First-principles data

formula, space group, system, functional, calculated bandgap energy [eV], experiment
silver antimonate (AgSbO3), F-43m, -, HSE06, 1.90, AgSbO3 (phase not stated): band gap = 2.3 eV
Cs2ZrGe3O9, P63/m, -, DD-r²SCANH with spin-orbit coupling, 7.44, -
YCoB5O10, P21/c, -, HSE06, 5.05, -
Ti3Pd2Si3, Cmcm, -, HSE06, 0.00, -
magnesium metastannate (MgSnO3), P21/m, "-2.4% strain along the [010] axis, no transverse cell relaxation", HSE06, 4.36, "MgSnO3 (phase not stated): optical gap = 3.38 eV (film, direct allowed, spray-deposited from 1:1 Mg:Sn solution, annealed at 500 C, Tauc plot)"
Ag2VO(P2O7), P21/c, -, HSE06, 3.61, -
CuCrHfSe4, Imma, -, HSE06, 0.73, -
Cu2CdSnTe4, I-42m, "+3% uniaxial strain along [100], other dimensions held", HSE06, 0.55, -
gold(III) phosphate (AuPO4), C2/c, -, LDA, 1.67, -
ScNi2, Fd-3m, -, r²SCAN, 0.00, -
ordered Ba0.75Sr0.25F2, I4/mmm, -, r²SCAN, 7.29, -
LaIr3O6, C2/m, -, HSE06, 3.33, -
CsBa2Ti2F11, I-4m2, -, HSE06, 3.24, -
C14H28Li4O20, P-1, -, HSE06, 3.73, -
(100) TaNb8 surface, I4/mmm, 14.7 Å thin film, PBEsol, 0.00, -
K4CuAgAs2, C2/m, -, HSE06, 1.86, -
Ca3GaAs3, Pnma, -, r²SCANh, 1.18, -
Al2CTe, I-42d, -, HSE06, 1.40, -
monoclinic As2Se3, P21/c, -1% uniaxial strain along [001], HSE06+D3(BJ), 1.68, unstrained As2Se3 (P21/c): band gap = 1.85 eV
Au2HgTe2, Pmmn, -, HSE06, 0.00, -
NiRuP6, C2/m, -, HSE06, 0.00, -
ZrMnZn17, R3m, -, r²SCAN, 0.00, -
Cu3P11, Cm, -, HSE06, 1.39, -
TaMo2Si3C6, P3m1, -, rSCAN, 0.00, -